Calculations on In3O3N (R-3m) with DFT-r2SCAN yield an electron density of states mass of 0.16 m_e, an effective density of conduction states at 300 K of 1.6e+18 per cm³, a distance to the next conduction band of 2.72 eV, a hole mass of 2.0 m_e, a hole density of states mass of 3.4 m_e and an effective density of valence states at 300 K of 1.6e+20 per cm³. Calculations on PbNiIn2O6 (R3) with r2SCAN+U yield an electron density of states mass of 0.19 m_e, an effective density of conduction states at 300 K of 2.1e+18 per cm³, a distance to the next conduction band of its spin of 1.96 eV, a hole mass of 7.4 m_e, a hole density of states mass of 11 m_e and an effective density of valence states at 300 K of 9.7e+20 per cm³. Calculations on RaAmF5 (C2/c) with DFT-r2SCAN yield an electron density of states mass of 22 m_e, an effective density of conduction states at 300 K of 2.7e+21 per cm³, a distance to the next conduction band of its spin of 2.64 eV, a hole density of states mass of 38 m_e, an effective density of valence states at 300 K of 5.9e+21 per cm³ and a distance to the next valence band of its spin of 0.04 eV. Calculations on CaBiCuS3 (P21/m) with DFT-r2SCAN yield an electron density of states mass of 1.2 m_e, an effective density of conduction states at 300 K of 3.1e+19 per cm³, a distance to the next conduction band of 0.30 eV, a hole mass of 1.5 m_e, a hole density of states mass of 5.5 m_e and an effective density of valence states at 300 K of 3.2e+20 per cm³.